Calculated properties

We ran diffusion Monte Carlo on cohesion (with LDA's fixed nodes) on BaP3 (C2/m) and found that its cohesive energy by diffusion Monte Carlo is 3.78 eV per atom.